{"compound": "(100) DyCuAs2 surface", "space_group": "P4/nmm", "system": "terminated by DyCuAs2 over DyCuAs2", "method": "DFT-r2SCAN", "surface energy γ [J/m^2]": 1.23}
{"compound": "β-Ga2O3", "space_group": "C2/m", "system": "S on O's site next to Ti on Ga's site", "method": "DFT-HSE06", "remark": "S_O–Ti_Ga(+5) may not be converged; shallow levels aren't counted", "highest charge state in which the defect is stable [e]": 5}
{"compound": "Sr5V3O12F", "space_group": "P63/m", "system": "interstitial H, in the growth that favours it most", "method": "r2SCAN with HSE06 band edges", "remark": "further charges may be stable", "energy of defect formation with the Fermi level at the gap centre [eV]": 0.67}
{"compound": "NaPa(AsO4)2", "space_group": "I-4m2", "method": "r2SCAN shifted to the HSE06 gap", "n_o(589 nm)": 1.89, "refractive index n_c at 589 nm": 2.03}
{"compound": "AgGaCr4S8", "space_group": "F-43m", "method": "DFT-HSE06", "ω_max(Γ) in HSE06 without LO-TO splitting [cm-1]": 404, "IR intensity of the strongest mode (HSE06) [km/mol per formula unit]": 2293, "volume-normalized sum of all IR mode intensities calculated with HSE06 [km/mol per Å³]": 14.30, "HSE06-calculated ratio of the strongest infrared line's strength to the summed strength of all lines [%]": 62, "position of the strongest IR peak (HSE06) [cm-1]": 355}
{"compound": "CsPdAlF6", "space_group": "Pnma", "method": "DFT-r2SCAN", "maximum phonon wavenumber [cm-1]": 689, "ω_LO,max at Γ [cm-1]": 685, "phonon band centre [cm-1]": 278, "Debye temperature from the first moment of the phonon density of states [K]": 534, "largest gap in the phonon spectrum [cm-1]": 7, "vibrational energy at 0 K [meV/atom]": 51.7}
{"compound": "Ca4ClF3At4", "space_group": "I-42m", "method": "r2SCAN+D3(BJ)-ATM", "calculated E_gap [eV]": 3.75}
{"compound": "Ti2Cr4Zn3C3", "space_group": "C2/c", "method": "DFT-r2SCAN", "net magnetic moment μ [μB/atom]": 0.00}
{"compound": "Ti3SnO8", "space_group": "P2", "system": "electrons in the conduction band", "method": "HSE06 + SOC", "thermopower at 900 K for a doping level of 1e+18 cm⁻³ [μV/K]": -715, "thermopower at 900 K for a doping level of 1e+19 cm⁻³ [μV/K]": -517, "thermopower at 900 K for a doping level of 1e+20 cm⁻³ [μV/K]": -322, "thermopower at 900 K for a doping level of 1e+21 cm⁻³ [μV/K]": -151}
{"compound": "GaSe", "space_group": "C2/m", "system": "H interstitial (H_i)", "method": "r2SCAN+rVV10 with HSE06 band edges", "(1+/1−) defect level above the top of the valence band [eV]": 1.30, "(1+/1−) defect level below the bottom of the conduction band [eV]": 0.86}
{"compound": "Sr2In3Sn3", "space_group": "Pmmm", "method": "DFT-r2SCAN", "450 nm reflectance [%]": 77, "550 nm reflectance [%]": 76, "633 nm reflectance [%]": 78, "650 nm reflectance [%]": 78}
{"compound": "V3P2S", "space_group": "P63/mmc", "method": "DFT-r2SCAN", "formation enthalpy [eV per atom]": -0.99}
{"compound": "K2W2O7", "space_group": "P2_1/c", "method": "DFT-r2SCAN", "high-frequency relative permittivity": 3.80, "ionic dielectric constant": 13.0, "index of refraction": 1.95, "birefringence": 0.261, "sub-bandgap reflectance": 0.104, "α_el [Å³ per formula unit]": 18.5}
{"compound": "h-TiAl2", "method": "DFT-r2SCAN", "density of states at the Fermi energy [per eV per atom]": 0.36}
{"compound": "PbGe3S4", "space_group": "Pm", "method": "r2SCAN+rVV10 shifted to the HSE06 gap", "calculated E_onset − E_g [eV]": 0.48, "direct absorption onset at α = 10 μm⁻¹ [eV]": 2.41, "direct optical absorption coefficient α at λ = 589 nm [per μm]": 3.0, "limiting efficiency of a 0.5-micrometre-thick solar cell based on the direct absorption spectrum [%]": 17.4}
{"compound": "Na3Tm2InSe6", "space_group": "C2/m", "system": "Na vacancy (V_Na), Wyckoff position 4g (0, 0.33, 0)", "method": "r2SCAN+rVV10 with HSE06 band edges", "remark": "further charges may be stable", "no. of unpaired e⁻ (charge 0)": 1, "no. of unpaired e⁻ (charge -1)": 0.00}
{"compound": "(110) AuPS4 surface", "space_group": "P-1", "system": "terminated by S over S and S", "method": "r2SCAN+rVV10", "perpendicular relaxation of the outermost sulfur atoms away from the slab's central plane [angstrom]": 0.04}
{"compound": "Y2O3(110)/Ga2AsP(112) [zincblende (110)] junction", "method": "r2SCAN+rVV10", "W_sep [J/m^2]": 1.52, "minimum interfacial distance [angstrom]": 1.90, "interfacial dipole energy [eV]": -2.57}
{"compound": "Ca3InP3", "space_group": "Pnma", "system": "H interstitial (H_i)", "method": "DD-RSH-CAM", "(1+/1−) defect level above the top of the valence band [eV]": 1.26, "(1+/1−) defect level below the bottom of the conduction band [eV]": 0.56}
{"compound": "KNaV4O9·2H2O", "space_group": "C2/c", "method": "DFT-HSE06", "largest unsigned sphere-projected magnetic moment among vanadium sites [μB]": 0.70}
{"compound": "SrSnS3", "space_group": "Pnma", "method": "DFT-r2SCAN", "√⟨u²⟩ per Cartesian component for Sr at 298 K [angstrom]": 0.107, "√⟨u²⟩ per Cartesian component for Sn at 298 K [angstrom]": 0.089, "√⟨u²⟩ per Cartesian component for S at 298 K [angstrom]": 0.094}
{"compound": "ordered Cs0.5K0.5InSb4", "space_group": "P2", "system": "temperature: 600, bands: hse06, carriers: electrons, doping: 19", "method": "phonons at Γ and the response to a field (r2SCAN+rVV10)", "static relative permittivity supplied to AMSET": 13.6, "ħω_po [meV]": 11}
{"compound": "wurtzite CuI", "space_group": "P6_3mc", "method": "DFT-HSE06", "calculated E_gap [eV]": 2.75, "experiment": "CuI (F-43m): band gap 2.95 eV (298 K)"}
{"compound": "La3CoZn", "space_group": "C2/m", "method": "DFT-r2SCAN", "net magnetic moment μ [μB/atom]": 0.00}
{"compound": "PdAu6Al2", "space_group": "C2/m", "method": "DFT-r2SCAN", "plasma energy [eV]": 6.21, "square root of the mean-square Fermi velocity [×10⁵ m/s]": 9.69, "product of electrical resistivity ρ and carrier mean free path λ [×10⁻¹⁶ Ω m²]": 13.0, "minimum plasma frequency [eV]": 5.58, "maximum Drude plasma frequency [eV]": 6.67, "electrical resistivity times electron mean free path (ρ·λ) for transport along the best axis [×10⁻¹⁶ Ω m²]": 11.2}
{"compound": "Sc6AuSb2", "space_group": "P-62m", "method": "DFT-r2SCAN", "elastic tensor component C11 [GPa]": 140, "elastic tensor component C12 [GPa]": 52.8, "elastic tensor component C13 [GPa]": 56.5, "elastic tensor component C33 [GPa]": 103, "elastic tensor component C44 [GPa]": 49.5}
{"compound": "In7Sn", "space_group": "Fm-3m", "method": "DFT-r2SCAN", "mean Bader basin volume V_Bader of In [Å³]": 26.0, "mean Bader basin volume V_Bader of Sn [Å³]": 28.6}
{"compound": "Ti3CuAl2N", "space_group": "Fd-3m", "method": "DFT-r2SCAN", "incompressibility [GPa]": 163}
{"compound": "K2MgCdP2", "space_group": "P-4m2", "method": "DFT-PBEsol", "conduction-band effective mass [m0]": 0.15}
{"compound": "CoIr3", "space_group": "Pmmm", "method": "DFT-r2SCAN", "remark": "metallic, and in good metals electrons carry most of the heat", "B/G ratio": 1.70, "compressional wave velocity [km/s]": 5.41, "transverse elastic wave velocity v_t [km/s]": 3.11, "mean acoustic wave velocity [km/s]": 3.45, "θ_Debye [K]": 432, "amorphous limit of the lattice thermal conductivity [W/(m K)]": 1.1}
{"compound": "ordered Ga0.5Al0.5Sb", "space_group": "R3m", "method": "HSE12s", "lowest optical phonon frequency at Γ (imaginary shown as negative) [cm-1]": 43.08}
{"compound": "CdIn2SnO6", "space_group": "R3", "system": "uniaxial [1-100] strain of -1.5%", "method": "DFT (LDA)", "E(ε) − E(0) [meV/atom]": 1.605, "tension-positive uniaxial stress [GPa]": -2.725}